{"formula": "Ca2InTaO6", "sg": "C2/m, No. 12", "xc": "DFT (r2SCAN)", "G [GPa]": 78.8, "E [GPa]": 204, "Poisson ratio (ν)": 0.30, "ρ_calc [g/cm3]": 6.19, "K [GPa]": 166, "elastic anisotropy index Aᵁ": 0.16}
{"formula": "ScTi2", "sg": "P-62m, No. 189", "xc": "DFT (r2SCAN)", "V_zz(Sc) [×10²¹ V/m²]": 1.04, "EFG asymmetry (Sc)": 0.18, "unsigned quadrupole coupling constant (QCC) of Sc [MHz]": 5.53, "max. NQR freq. (Sc) [MHz]": 1.18}
{"formula": "zinc-blende CuBr", "experiment": "bulk modulus 39 GPa (zincblende)", "xc": "DFT (r2SCAN)", "bulk modulus B [GPa]": 50}
{"formula": "SrOs2P2", "sg": "I4/mmm, No. 139", "xc": "DFT (r2SCAN)", "Bader volume averaged over Sr sites [Å³]": 18.5, "Bader volume averaged over Os sites [Å³]": 18.9, "Bader volume averaged over P sites [Å³]": 18.6}